Simulation summary

r²SCAN gives TiCoPt intermetallic (Cmcm) a net magnetic moment of 0.00 μB/formula unit.

r²SCAN predicts that SrMgCoN2 (C2/m) has a net magnetic moment of 0.00 μB/formula unit.

HSE06 predicts that Yb3Hf2O7 (Cmc21) has a net magnetic moment of 0.00 μB/formula unit.

r²SCAN predicts that W3B2C2 (P63/mmc) has a net magnetic moment of 0.00 μB/formula unit.

r²SCAN gives KCuTe2 (potassium copper telluride) (P4/nmm) a net magnetic moment of 0.00 μB/formula unit.

r²SCAN gives CaC2O4 (Pmna) a net magnetic moment of 0.00 μB/formula unit.

r²SCAN+rVV10 predicts that AgNO3 (R3m) has a net magnetic moment of 0.00 μB/formula unit.

r²SCAN+D4 gives HfTa2Te6 (hafnium tantalum telluride) (P-31m) a net magnetic moment of 0.00 μB/formula unit.

r²SCAN gives Sc5Co4Pt intermetallic (P4/mmm) a net magnetic moment of 1.24 μB/formula unit.

r²SCAN gives LaAgCdAs2 (P3m1) a net magnetic moment of 0.00 μB/formula unit.

r²SCAN gives NiCu intermetallic (C2/m) a net magnetic moment of 0.37 μB/formula unit.

r²SCAN+rVV10 gives HfSnO4 (hafnium tin oxide) (P2/c) a net magnetic moment of 0.00 μB/formula unit.